Calculated properties

At the GGA-PBEsol level, La3MgTa5O18 (P321) shows a unit cell volume (Z = 1) of 360.4 Å³ and a volume per atom of 13.35 Å³.
At the r²SCAN+rVV10 level, Cs₂Sn₂IBr₅ (P4/mbm) shows a unit cell volume (20 atoms) of 781.4 Å³ and a volume per atom of 39.07 Å³.
At the PBE+D3(BJ) level, W₃TaSe₅Te₃ (Pm) shows a unit cell volume (Z = 1) of 260.8 Å³ and a volume per atom of 21.73 Å³.
At the GGA-PBE level, intermetallic Pu₅Ru₃ (I4/mcm) shows a unit cell volume (32 atoms) of 686.1 Å³.
According to rev-vdW-DF2, SnWSe₄ (tin tungsten selenide) (P2/m) has a unit cell volume (6 atoms) of 143.9 Å³.
At the r²SCAN level, KNaGe2H6 (Pm) shows a unit cell volume of 156.1 Å³ and a number of formula units Z of 1.
According to SevenNet-l3i5 (machine-learned potential), K2Ru4As3P (Amm2) has a unit cell volume of 434.0 Å³ and a number of formula units Z of 2.
According to SevenNet-0 (machine-learned potential), ordered Ga₀.₂₅Al₀.₇₅N (P3m1) has a unit cell volume (16 atoms) of 174.3 Å³.
According to r²SCAN, BiScO₃ (bismuth scandium oxide) (C2/c) has a unit cell volume (Z = 8) of 550.8 Å³.
According to MACE-MPA-0 (machine-learned potential), LuGe2TaO6 (Fm-3m) has a unit cell volume (40 atoms) of 561.3 Å³.
According to GGA-PBEsol, Hf₃ZrS₈ (hafnium zirconium sulfide) (P4̄m2) has a unit cell volume of 238.3 Å³ and a number of formula units Z of 1.
At the r²SCAN+rVV10 level, GaS (gallium sulfide) (P6̄m2) shows a unit cell volume of 172.3 Å³, a number of formula units Z of 4 and a volume per atom of 21.54 Å³.
According to GGA-PBE, BaPtSi (P213) has a unit cell volume of 304.6 Å³ and a number of atoms in the cell of 12.
At the r²SCAN level, MoSTe (R3m) shows a unit cell volume (hexagonal axes, Z = 3) of 200.2 Å³.
According to r²SCAN+rVV10, Ti₂Co₃NiSi₂Ge₂ (C2) has a unit cell volume of 260.7 Å³ and a number of atoms in the cell of 20.
According to PET-OMAD-S (machine-learned potential), Na₂TaNbO₆ (sodium tantalum niobium oxide) (P4/mmm) has a unit cell volume of 123.0 Å³, a number of formula units Z of 1 and a volume per atom of 12.30 Å³.
According to PET-OMAD-S (machine-learned potential), MgTi₂O₅ (magnesium titanium oxide) (Cmcm) has a unit cell volume (Z = 4) of 416.5 Å³.
At the GGA-PBEsol level, FePd₆Sb (iron palladium antimonide) (P4/mmm) shows a unit cell volume (8 atoms) of 120.1 Å³.
According to HISS, MoO₃ (molybdenum oxide) (Pbcm) has a unit cell volume (Z = 4) of 221.5 Å³ and a volume per atom of 13.84 Å³.
According to GGA-PBEsol, ZrPtO₄ (zirconium platinum oxide) (I4₁md) has a unit cell volume (24 atoms) of 284.3 Å³ and a volume per atom of 11.85 Å³.
According to CHGNet 0.3.0 (machine-learned potential), Ba (P63/mmc) has a unit cell volume (4 atoms) of 256.0 Å³.
According to PET-OMat-S (machine-learned potential), intermetallic TiHfGa₆ (P4/mmm) has a unit cell volume of 133.4 Å³ and a number of formula units Z of 1.
At the rVV10 level, SiBiTe₃ (P3̄1m) shows a unit cell volume of 345.1 Å³ and a number of atoms in the cell of 10.
At the LDA level, Sb₄SeS₂ (R3̄m) shows a unit cell volume (hexagonal axes, 21 atoms) of 532.3 Å³.